First-principles data

| Formula | Symmetry | Case | Functional | Remark | Result | experiment |
|---|---|---|---|---|---|---|
| hexagonal chromium nitride | P6₃/mmc, No. 194 | - | hybrid DFT (HSE06) | - | computed band gap 2.46 eV | - |
| tetragonal Ce₂Pt₂Cd | P4/mbm, No. 127 | - | DFT (r2SCAN) | - | net moment 0.00 μB per atom | - |
| orthorhombic Sr₃WN₄ | Pmn2₁, No. 31 | W_N, at (0.2, 0.69, 0.55) on the 4b Wyckoff position | r2SCAN with HSE06 band edges | further charges may be stable | emission width at 300 K (electron capture at charge +2) 0.49 eV | - |
| La3AuC | C2/m | - | DFT (r2SCAN) | - | mean Bader charge (La) 1.15 e; mean Bader charge (Au) -1.47 e; mean Bader charge (C) -1.98 e | - |
| RbSO2H | C2/m | neutral Rb vacancy (10-fold site), 40-atom cell, from the pure elements | MACE-MPA-0 (machine-learned potential) | - | defect formation energy 3.73 eV | - |
| orthorhombic LaOsAl₄ | Pmma, No. 51 | (010)-plane biaxial strain: -1.2% | DFT (PBEsol) | - | density of states within about 0.4 eV of the Fermi level 0.408 states/eV per atom; mean in-plane stress, positive in tension -2.164 GPa | - |
| monoclinic SrSiN₂ | P2₁/c, No. 14 | Si_N, crystallographic site 4e, x/a = 0.28, y/b = 0.73, z/c = 0.12 | hybrid DFT (HSE06) | further charges may be stable | transition level above valence band (+3/0) 0.88 eV; transition level below conduction band (+3/0) 3.20 eV; transition level above valence band (0/-1) 1.73 eV; transition level below conduction band (0/-1) 2.34 eV | - |
| rhombohedral Sr₃ZnPdO₆ | R-3c, No. 167 | N_O | r2SCAN with HSE06 band edges | - | zero phonon line (hole capture at charge -1) 2.15 eV; relaxation energy (hole capture at charge -1) 0.68 eV; mean phonon energy (hole capture at charge -1) 47 meV; lower bound on the Huang Rhys factor (hole capture at charge -1) 14.5; classical barrier to nonradiative capture (hole capture at charge -1) 0.80 eV; emission peak if radiative (hole capture at charge -1) 1.47 eV | - |
| cubic Ir₆Sn₂B | Fm-3m, No. 225 | - | DFT (r2SCAN) | - | shear modulus 125 GPa; Young's modulus 326 GPa; Poisson ratio 0.30; density 17.7 g/cm³; hydrostatic bulk modulus 275 GPa; universal anisotropy index 0.00 | - |
| monoclinic Sc₃PuS₆ | P2₁/m, No. 11 | - | DFT (r2SCAN) | - | energy of formation -2.17 eV per atom | - |
| triclinic C₄H₆AgN₃O₃S | P-1, No. 2 | - | r2SCAN+rVV10 | - | electrons per atom (filled shells, N 2p) 2.8; band centre from the valence band top (filled shells, N 2p) -5.70 eV; electrons per atom (filled shells, H 1s) 0.6; band centre from the valence band top (filled shells, H 1s) -5.03 eV; electrons per atom (filled shells, S 3p) 3.7; band centre from the valence band top (filled shells, S 3p) -4.09 eV | - |
| tetragonal SrPdCuSbAs | P4/nmm, No. 129 | - | DFT (r2SCAN) | - | resistivity times mean free path along worst axis 54.1 ×10⁻¹⁶ Ω m² | - |
| P4₂/mnm magnesium fluoride (100)/Pm-3m thallium bromide (110) heterojunction | - | - | r2SCAN+rVV10 with HSE06 band edges | - | valence offset (film less substrate) -5.48 eV; conduction offset (film less substrate) 2.30 eV | - |
| monoclinic LaBi₃S₆ | P2₁/m, No. 11 | hole transport | HSE06+SOC | - | highest power factor over relaxation time (300 K) 11 ×10¹⁰ W/(m K² s); highest power factor over relaxation time (600 K) 19 ×10¹⁰ W/(m K² s); highest power factor over relaxation time (900 K) 23 ×10¹⁰ W/(m K² s) | - |
| cubic iron platinum | Pm-3m, No. 221 | - | DFT (LDA) | not the ground state | computed band gap 0.00 eV | FePt (P4/mmm): band gap 0 eV (metallic, no gap) |
| rhombohedral Pt₄Cu₃Sn | R-3m, No. 166 | - | a learned potential, quasi-harmonic to first order, on a structure that the potential relaxed and DFT didn't | - | thermal expansion along c at 300 K by a learned potential 12.6 10⁻⁶/K | - |
| trigonal TaNbCTe₂ | P3m1, No. 156 | - | hybrid DFT (HSE06) | - | computed band gap 0.00 eV | - |
| monoclinic Ag₂CdSnSe₃S | Pm, No. 6 | - | hybrid DFT (HSE06) | doubtful: this method may have relaxed the cell to another structure than the given one | volume 28.6 Å³ per atom | - |
| tetragonal NaNdO₂ | I4₁/amd, No. 141 | - | DFT (r2SCAN) | - | vibrational free energy (50 K) 47 meV/atom; vibrational free energy (100 K) 45 meV/atom; vibrational free energy (200 K) 32 meV/atom; vibrational free energy (298 K) 10 meV/atom; vibrational free energy (600 K) -96 meV/atom; vibrational free energy (1000 K) -296 meV/atom | - |
| tetragonal HfTiN₂ | P4/mmm, No. 123 | - | DFT (r2SCAN) | - | bulk modulus 283 GPa | - |
| tetragonal Mn₂Ga₃ | P4/m, No. 83 | - | DFT (r2SCAN) | - | volume 14.5 Å³ per atom | - |
| hexagonal YRhSn | P-62m, No. 189 | (0001) facet, top layer Y₃Rh, then Rh₂Sn₃ | DFT (r2SCAN) | - | work function 3.06 eV | - |
| hexagonal CuSc₄N₃ | P6₃/mmc, No. 194 | - | hybrid DFT (HSE06) | - | computed band gap 0.00 eV | - |
| monoclinic Cm(NO₃)(SO₄)·3H₂O | P2₁/m, No. 11 | - | r2SCAN+rVV10 | - | energy above hull 0.0 meV/atom; cohesive energy 4.32 eV/atom; density 4.08 g/cm³; net moment 0.00 μB per formula unit; formation energy with spin-orbit coupling -1.441 eV/atom | - |
| BaSr3In2 | Pmc21 | - | DFT (r2SCAN) | - | elastic constant (C11) 42.1 GPa; elastic constant (C12) 15.8 GPa; elastic constant (C13) 14.7 GPa; elastic constant (C22) 40.4 GPa; elastic constant (C23) 12.0 GPa; elastic constant (C33) 22.4 GPa | - |
| tetragonal SrLa₃Zn₄ | P4/mmm, No. 123 | - | DFT (r2SCAN) | - | shear modulus 25.8 GPa; Young's modulus 64.8 GPa; Poisson ratio 0.25; density 5.87 g/cm³; hydrostatic bulk modulus 43.9 GPa; universal anisotropy index 0.36 | - |
| trigonal YInTeO₆ | P312, No. 149 | - | DFT (r2SCAN) | - | bulk modulus 149 GPa | - |
| monoclinic Sn₅Se₇ | C2/m, No. 12 | - | r2SCAN+rVV10 | - | states at the Fermi level 0.19 per eV per atom | - |
| tetragonal CrPd₃ | I4/mmm, No. 139 | - | WC | - | density of states within about 0.2 eV of the Fermi level 1.322 states/eV per atom; spin polarisation near the Fermi level 53.78 %; largest spin moment on one atom 2.704 μB | - |
| BaRh2In2 | P4/nmm | - | DFT (r2SCAN) | - | electrons per atom (filled shells, Ba 5p) 5.9; band centre from the Fermi level (filled shells, Ba 5p) -13.33 eV; electrons per atom (filled shells, Rh 4d) 8.6; band centre from the Fermi level (filled shells, Rh 4d) -1.82 eV; electrons per atom (filled shells, In 5s) 1.3; band centre from the Fermi level (filled shells, In 5s) -5.67 eV | - |
| AuRu2O3F6 | Cm | - | DFT (r2SCAN) | - | energy above hull 56 meV/atom; cohesive energy 3.87 eV/atom; density 5.34 g/cm³; formation energy with spin-orbit coupling -1.386 eV/atom | - |
| cubic LiCo₂Si | Fm-3m, No. 225 | in the LiRh₂Si lattice | DFT (PBEsol) | - | density of states within about 0.2 eV of the Fermi level 0.811 states/eV per atom; mean Fermi velocity 3.017 10⁵ m/s; largest spin moment on one atom 0.000 μB | - |